Computed values

- MgRhF6 (P312): DFT-HSE06 electronic permittivity 2.63, refractive index 1.62, birefringence 0.022, reflectance below the gap 0.056, electronic polarisability 7.80 Å³ per formula unit